{"compound": "cubic Mo4MnGaSe8", "space_group": "No. 216", "system": "under biaxial strain of -3% in the (111) plane", "method": "BEEF-vdW", "magnetic moment [μB/atom]": 0.29}
{"compound": "monoclinic ordered Cs1.5Rb0.5CdSn", "space_group": "No. 6", "method": "r²SCAN", "conduction-band density-of-states effective mass [m_0]": 0.65, "effective density of states in the conduction band at 300 K [per cm³]": 1.3e+19, "energy separation to the next conduction band [eV]": 0.50, "effective mass of holes [m_0]": 1.9, "density of states effective mass of holes [m_0]": 3.0, "hole effective density of states (Nv) at 300 K [per cm³]": 1.3e+20}
{"compound": "tetragonal La2RuOsP2O2", "space_group": "No. 115", "method": "HSE06", "theoretical band gap Eg [eV]": 0.00}
{"compound": "tetragonal Fe2Al3(001) surface", "space_group": "No. 139", "system": "Al-terminated, with Fe beneath", "method": "r²SCAN", "magnetic moment within the atomic spheres of the uppermost Fe atoms [μ_B]": 1.66}
{"compound": "tetragonal Cr2Ir3Zn", "space_group": "No. 123", "method": "r²SCAN", "absorptive part ε2 of the interband dielectric function averaged from 800 to 2500 nm": 58}
{"compound": "monoclinic Y4CNSe2", "space_group": "No. 10", "method": "r²SCAN", "Y-4d N(EF) per eV per Y atom": 0.44, "C-2p N(EF) per eV per C atom": 0.066, "N-2p N(EF) per eV per N atom": 0.039, "Se-4p N(EF) per eV per Se atom": 0.057}
{"compound": "tellurium substituted for germanium or silicon at the interface of Si0.5Ge0.5 grown on Si(001)", "system": "1.69×10¹⁴/cm²", "method": "r²SCAN", "remark": "the alloy is an ordered stand-in", "energy of the substitutional solute deep inside the Si region, relative to the primary interface site [eV]": 0.03, "E(Si site, 6th atomic layer of Si) − E(main interface site) [eV]": 0.03, "ΔE (substituting for Si in Si atomic layer 3, relative to the main interface site) [eV]": 0.00, "E_rel (substitutional, Si atomic layer 2, main interface site = 0) [eV]": 0.01, "relative energy E_rel on a lattice site in the 1st atomic plane of Si (main interface site taken as zero) [eV]": 0.07, "energy on the Si site in the first atomic layer of Si0.5Ge0.5 relative to the main interface site [eV]": 0.06}
{"compound": "MgCdSi2P4", "space_group": "I-4", "system": "interstitial H, in the growth that favours it most", "method": "r2SCAN with HSE06 band edges", "formation energy (charge +1, Fermi level at VBM) [eV]": 0.32, "formation energy (charge -1, Fermi level at VBM) [eV]": 3.40}